First-principles data

Q: What does DFT-PBEsol give for AlB2-type TiB$_{2}$?
A: The entropy at 298.15 K is 27.294 J/(mol K).
Experimentally, TiB2 (P6/mmm) has a standard entropy of 28.49 J/(mol K) (AlB2 type, 298 K).

Q: What does r²SCAN, harmonic, at constant volume give for Cs2KSb (F-43m) (element: K)?
A: The harmonic heat capacity at 298 K by r2SCAN is 98.8 J/(mol K).